Computed values

| Formula | Space group | Theory | Plasma frequency [eV] | Root-mean-square Fermi velocity [×10⁵ m/s] | Resistivity–mean free path product (ρλ) [×10⁻¹⁶ Ω m²] | Lowest free-carrier plasma energy [eV] | Drude plasma energy (maximum over directions) [eV] | ρλ product along the best axis [×10⁻¹⁶ Ω m²] |
|---|---|---|---|---|---|---|---|---|
| monoclinic LaY$_{3}$Ni$_{2}$ | C2/m | r²SCAN | 1.87 | 1.96 | 30.3 | 1.60 | 2.03 | 26.3 |
| monoclinic MgNi$_{4}$Sn$_{5}$ | C2/m | r²SCAN | 4.11 | 5.75 | 17.9 | 3.76 | 4.31 | 16.3 |
| orthorhombic ZrPd$_{2}$Zn | Pmmn | r²SCAN | 4.10 | 4.53 | 14.6 | 3.91 | 4.21 | 13.7 |
| monoclinic Ba$_{8}$Rh$_{2}$Pt | C2/m | r2SCAN+rVV10 | 1.88 | 2.99 | 43.7 | 1.69 | 2.10 | 36.2 |
| monoclinic NiPdB | P2$_{1}$/m | r²SCAN | 5.02 | 4.70 | 10.0 | 4.34 | 5.39 | 8.26 |
| tetragonal LaNiGa$_{6}$ | P4/mmm | r²SCAN | 4.87 | 8.25 | 18.2 | 3.59 | 5.40 | 15.1 |
| TaRhCu2 | I-4m2 | r²SCAN | 2.55 | 2.44 | 25.6 | 1.53 | 2.93 | 21.8 |
| tetragonal Pt$_{2}$AsO$_{6}$ | P4$_{2}$/mnm | r²SCAN | 2.67 | 4.21 | 33.0 | 1.35 | 3.13 | 25.0 |
| monoclinic La$_{2}$PtAg | P2$_{1}$/m | r²SCAN | 3.85 | 4.21 | 15.0 | 3.38 | 4.36 | 12.4 |
| monoclinic V$_{3}$PdC | C2/m | r²SCAN | 2.02 | 1.58 | 20.8 | 1.63 | 2.47 | 15.3 |
| MnNi2PdPt | P21/m | r²SCAN | 4.56 | 3.84 | 12.3 | 4.38 | 4.67 | 11.4 |
| monoclinic Ca$_{2}$Ag$_{2}$Ga$_{3}$ | C2/m | r²SCAN | 4.59 | 6.56 | 16.8 | 4.43 | 4.87 | 15.2 |
| hexagonal CaLaIn | P6$_{3}$/mmc | r²SCAN | 1.02 | 2.98 | 152 | 0.76 | 1.41 | 83.6 |
| Sr5ZnIn4 | P4/mmm | r²SCAN | 4.83 | 7.29 | 16.1 | 4.07 | 5.17 | 14.5 |
| Ta4Pd3S16 | C2/m | r2SCAN+rVV10 | 0.82 | 2.20 | 185 | 0.29 | 1.23 | 94.1 |
| tetragonal SrRhPtGe$_{2}$ | I$\bar{4}$m2 | r²SCAN | 3.91 | 4.00 | 15.0 | 3.79 | 4.15 | 14.2 |